DFT results

zinc blende boron nitride, sulfur replacing nitrogen, in the growth limit that most favours this defect
functional: r2SCAN with HSE06 band edges
remark: further charges may be stable
defect formation energy with EF halfway between the VBM and CBM: 4.40 eV

amorphous HfAl2O5, interstitial Al, mean over sites
functional: HSE06 hybrid DFT
remark: this method missed its lab check; a learned potential made the glass
vertical trap level above the valence band edge for q = +2 → +3: 2.01 eV
energy separation from the vertical +2 → +3 level up to the conduction band edge: 3.77 eV
vertical trap level above the valence band edge for q = +1 → +2: 2.10 eV
energy separation from the vertical +1 → +2 level up to the conduction band edge: 3.63 eV

tetragonal Sc5Co4Au (P4/mmm, #123)
functional: r2SCAN meta-GGA
calculated E_gap: 0.00 eV

orthorhombic CdSnAsP (I2_12_12_1, #24), evaluated at temperature T = 600 K
functional: r2SCAN+rVV10
heat-carrier mean free path (median): 130 nm
median group velocity of heat-carrying phonons: 2.2 km/s
τ_median of heat-conducting phonons: 56 ps

amorphous Hf-La-Al-O-N (cation ratio Hf:La:Al = 71:23:6, N/(N+O) = 0.36)
functional: r2SCAN+rVV10
remark: a learned potential made the glass
constant-volume specific heat (harmonic approximation, 500 K): 0.313 kJ/(kg K)
constant-volume specific heat (harmonic approximation, 600 K): 0.323 kJ/(kg K)

orthorhombic SrMgSi (1 0 0) surface (Pnma, #62), film 15.5 angstroms in thickness
functional: DFT (PBEsol)
surface energy per unit area: 1.18 J/m2

monoclinic SbAs3Se6 (P2_1/m, #11)
functional: r2SCAN+SOC
remark: The undoped crystal's own electrons and holes change the coefficient by 10 μV/K or more up to 10¹⁸ per cm³ at 600 K and up to 10¹⁹ at 900 K, and the second set's often at heavier doping and lower temperature too. Those values, of which some even have their sign reversed, hang on the gap, and on giving electrons and holes the same relaxation time. r2SCAN usually makes a gap too narrow. HSE06 gives these bands a gap of 0.91 eV
intrinsic carrier concentration at 300 K: 1.4e+14 per cm³
intrinsic carrier concentration at 600 K: 1.9e+17 per cm³
intrinsic carrier concentration at 900 K: 2.8e+18 per cm³

monoclinic Sr6Y2Al4O15 (1 0 0) surface (C2, #5), top layer O, then O and SrYO, from the bulk band edges
functional: HSE06 hybrid DFT
surface electron affinity: 1.11 eV

tetragonal Rh2CuZn (P4/mmm, #123)
functional: r2SCAN meta-GGA
Rh-site Vzz: -2.87 ×10²¹ V/m²
asymmetry parameter η of the Rh EFG tensor: 0.36
Cu-site Vzz: -0.07 ×10²¹ V/m²
asymmetry parameter η of the Cu EFG tensor: 0.00
magnitude of CQ(Cu): 0.366 MHz
highest ν_NQR(Cu): 0.183 MHz

YSc6Se8 (Fm-3m)
functional: r2SCAN meta-GGA
average volume per atom: 21.8 Å³ per atom

orthorhombic ScMgGaSn (Pmmm, #47)
functional: r2SCAN meta-GGA
width of the energy range where the principal components of Re ε differ in sign: 0.00 eV
average interband ε₂ between 800 and 2500 nm: 29

wurtzite GaN (P63mc), S on N's site next to interstitial H
functional: HSE06 hybrid DFT
remark: shallow levels aren't counted
most positive stable charge state: 2 e
minimum stable charge: 0 e

SrAg2SnBr6 (R-3)
functional: r2SCAN+rVV10
in-plane electron effective mass m*ab: 0.59 m_0
electron m* (∥ c): 2.1 m_0

tetragonal Mg2Hf2Ti (1 1 0) surface (I4/mmm, #139), film 8.5 angstroms in thickness
functional: r2SCAN meta-GGA
workfunction: 3.76 eV

monoclinic Ta2Se3 (P2_1/m, #11), -2.4% equibiaxial strain in (100)
functional: HSE06 hybrid DFT
mean density of states in a window of roughly ±0.2 eV centred on EF: 0.263 states/eV per atom
strain-induced change in total energy: 13.58 meV per atom
mean biaxial stress (tension positive): -4.956 GPa

monoclinic BaNiAtO6 (C2, #5), evaluated at temperature T = 300 K
functional: r2SCAN+U
lattice component of thermal conductivity (κl): 4.3 W m-1 K-1
isotopically pure lattice thermal conductivity: 4.3 W m-1 K-1
lattice thermal conductivity at a grain size of 100 nm: 3.1 W m-1 K-1
lattice thermal diffusivity αL: 2.1 mm²/s
CV: 2.10 MJ/(m³ K)
specific-heat-weighted anharmonic phonon linewidth in percent of frequency: 1.7

orthorhombic Cr6AlSi2B6 (Cmmm, #65), spin-orbit: if heavy
functional: phonons alone in r2SCAN, at 300 K
r2SCAN electron-phonon resistivity at 300 K, SOC-corrected where applicable: 16.31 μΩ-cm
electron mean free path λ at 300 K (r2SCAN, with any SOC correction): 13.1 nm

orthorhombic Zn3CoO4 (Pmn2_1, #31)
functional: r2SCAN+U
formation energy per atom: -1.59 eV per atom

cubic AgMn2Se4 (Fd-3m, #227)
functional: HSE06 hybrid DFT
calculated E_gap: 0.00 eV

HfTi2NbC4 (P2/m)
functional: r2SCAN meta-GGA
first-neighbor distance r(Ti–C): 2.19 Å
first-neighbor distance r(Nb–C): 2.23 Å
first-neighbor distance r(Hf–C): 2.26 Å

orthorhombic Au4InGeSb2 (Fmmm, #69)
functional: r2SCAN meta-GGA
average volume per atom: 22.2 Å³ per atom

AgRe8Te8Se8Cl31 (P1)
functional: HSE06+D3
calculated E_gap: 2.19 eV

NaGaGe (P63/mmc)
functional: r2SCAN meta-GGA
B/G ratio: 1.46
longitudinal acoustic velocity: 4.25 km/s
transverse elastic wave velocity vt: 2.54 km/s
Debye velocity: 2.81 km/s
θD: 293 K
lower limit of lattice thermal conductivity: 0.63 W m-1 K-1

hexagonal TiCr (P6_3/mmc, #194)
functional: r2SCAN meta-GGA
mean Ti Bader volume: 12.4 Å³
mean Cr Bader volume: 17.8 Å³

trigonal VW3CN3 (P3m1, #156)
functional: DFT (PBEsol)
mean density of states in a window of roughly ±0.2 eV centred on EF: 0.412 states/eV per atom
Hill shear modulus: 216.6 GPa
Hill-averaged Young's modulus: 547.0 GPa
elastic stiffness c11: 692.2 GPa
elastic stiffness c12: 182.8 GPa
elastic stiffness c13: 234.2 GPa

orthorhombic MgAs2 (Pna2_1, #33)
functional: DFT (PBEsol)
transverse wave speed cT in a polycrystalline solid: 2.129 km/s
θD from elastic constants: 238.0 K

orthorhombic CaPtIn4 (Cmcm, #63)
functional: r2SCAN meta-GGA
bare plasma frequency ωpl: 5.08 eV
r.m.s. Fermi speed: 8.71 ×10⁵ m/s
ρλ: 17.3 ×10⁻¹⁶ Ω m²
lowest plasma frequency ωp: 4.14 eV
plasma frequency along the direction where it is highest: 5.83 eV
ρ0λ along the best axis: 13.8 ×10⁻¹⁶ Ω m²

Y3TiBi5 (P63/mcm)
functional: r2SCAN+rVV10
Y 4d orbital occupancy per atom: 2.1
Ti 3d orbital occupancy per atom: 2.9
occupied Ti 3d band center relative to the Fermi level: -1.77 eV
Bi 6s orbital occupancy per atom: 1.7
occupied Bi 6s band center relative to the Fermi level: -11.18 eV
Bi 6p orbital occupancy per atom: 3.6

trigonal Hg4CdTe5 (P3m1, #156)
functional: r2SCAN+rVV10
calculated E_gap: 0.00 eV
lab value: Hg0.8Cd0.2Te (alloy, F-43m): band gap = 0.16 eV (298 K, optical absorption)

PdSi/Si(111) interface, with Se segregation
functional: r2SCAN with HSE06 band edges
remark: this method failed its lab check
ΦBn: 0.69 eV
ΦBp: 0.43 eV

hexagonal KBeSb (P-6m2, #187)
functional: DFT-LDA
average volume per atom: 25.7 Å³ per atom

tetragonal LaYV2O8 (I-4, #82), -1% equibiaxial strain in (100)
functional: r2SCAN meta-GGA
strain-induced change in total energy: 1.524 meV per atom
mean biaxial stress (tension positive): -1.946 GPa